| formula | space group | case | functional | result |
|---|---|---|---|---|
| orthorhombic CuPtRhTi | Pmmm, no. 47 | external pressure of 3 GPa | SG4 | electronic DOS in a window of about ±0.2 eV centered on the Fermi energy 0.209 states/eV per atom; ⟨v_F⟩ 4.103 10⁵ m/s |
| TiCoPtCu | F-43m | - | r²SCAN | electronic DOS in a window of about ±0.2 eV centered on the Fermi energy 0.388 states/eV per atom; ⟨v_F⟩ 3.365 10⁵ m/s |
| hexagonal AlNaSi | P6̄m2, no. 187 | - | optB88-vdW | electronic DOS in a window of about ±0.2 eV centered on the Fermi energy 0.250 states/eV per atom; ⟨v_F⟩ 5.242 10⁵ m/s |
| CuGe4Se3Te2 | I4mm | at 1 GPa | GGA-PBEsol | electronic DOS in a window of about ±0.2 eV centered on the Fermi energy 0.386 states/eV per atom |
| hexagonal C₂InSbV₄ | P6̄m2, no. 187 | - | r²SCAN+SOC | electronic DOS in a window of about ±0.2 eV centered on the Fermi energy 0.688 states/eV per atom |
| rhombohedral AgAl₂Au₄Cu | R3̄m, no. 166 | - | SCAN+rVV10 | electronic DOS in a window of about ±0.2 eV centered on the Fermi energy 0.249 states/eV per atom |
| AlB2-type VB2 | P6/mmm | +4.5% shear strain between [0001] and [1-100] | r²SCAN | electronic DOS in a window of about ±0.2 eV centered on the Fermi energy 0.382 states/eV per atom; ⟨v_F⟩ 5.095 10⁵ m/s; energy difference ΔE with respect to the unstrained lattice 11.33 meV atom⁻¹; shear stress τ 10.54 GPa |
| monoclinic Pt₅Rh | C2/m, no. 12 | uniaxial strain ∥ [100]: +2.4% | HSE06 | electronic DOS in a window of about ±0.2 eV centered on the Fermi energy 1.270 states/eV per atom; energy difference ΔE with respect to the unstrained lattice 2.900 meV atom⁻¹; σ_uniaxial (tensile > 0) 1.804 GPa |
| rhombohedral AsScTeY | R3m, no. 160 | (112̄0) facet, film thickness 4.0 Å | optPBE-vdW | electronic DOS in a window of about ±0.2 eV centered on the Fermi energy 0.753 states/eV per atom |
| hexagonal MgNi₅ | P6̄2m, no. 189 | - | WC | electronic DOS in a window of about ±0.2 eV centered on the Fermi energy 1.389 states/eV per atom; spin polarisation of the electronic states near the Fermi level -64.18 %; maximum local spin moment 0.445 μ_B |
| trigonal HfNSc | P3m1, no. 156 | (112̄0) facet, film thickness 4.8 Å | r²SCAN+SOC | electronic DOS in a window of about ±0.2 eV centered on the Fermi energy 0.981 states/eV per atom |
| tetragonal LuP₅Y₄ | I4/m, no. 87 | - | r²SCAN | electronic DOS in a window of about ±0.2 eV centered on the Fermi energy 0.075 states/eV per atom |